DFT results

Na2Mn3Cl8 (R-3m) was studied in r2SCAN+U, where its shear modulus μ equals 10.7 GPa, its Young's modulus E equals 28.3 GPa, its ν equals 0.32, its crystal density equals 2.61 g/cm^3, its incompressibility K equals 26.9 GPa and its universal anisotropy equals 1.3.

Within r2SCAN + SOC, TlGa2I3 (I4/mmm) is found to have a magnitude of the valence-band spin splitting of 0.00 meV, a linear-in-k valence-band spin-splitting parameter of 0.00 eV Å, a conduction-electron spin splitting of 0.00 meV and a SOC-induced spin-splitting parameter α (conduction band) of 0.00 eV Å.

Ir2CuGa (Fm-3m) was studied in r2SCAN meta-GGA, where its unscreened free-carrier plasma energy ħω_p equals 6.44 eV, its lowest bulk plasmon energy equals 20.48 eV, its absorptance averaged over the solar spectrum in the opaque limit equals 38 %, its light transmittance τv of a 10 nm layer equals 29 % and its avg. Im ε_inter for λ from 800 to 2500 nm equals 26.

AcSBr (P2_1/c) was studied in r2SCAN+rVV10, where its electron effective mass at 3° from the c axis equals 0.49 mₑ, its effective mass of electrons along the crystallographic b axis equals 1.0 mₑ and its me* at 3° from the (100) plane normal equals 7.9 mₑ.

Within r2SCAN meta-GGA, BaLa2Zn3 (P4/mmm) is found to have a net magnetic moment μ of 0.00 Bohr magnetons per atom.

Within r2SCAN meta-GGA, SrAgAu2Zn (I-4m2) is found to have a total DOS at the Fermi energy calculated with SOC of 0.38 per eV per atom.

Within r2SCAN+rVV10, Sc6SnBi2Te3 (C2/m) is found to have an imaginary part of the interband dielectric function at 3 eV of 11 and an imaginary part of the interband dielectric function at 5 eV of 8.4.

Pd4GeSi (Pnma) was studied in r2SCAN meta-GGA, where its average net Bader charge per Pd atom equals -0.31 e, its average net Bader charge per Ge atom equals 0.41 e and its average net Bader charge per Si atom equals 0.83 e.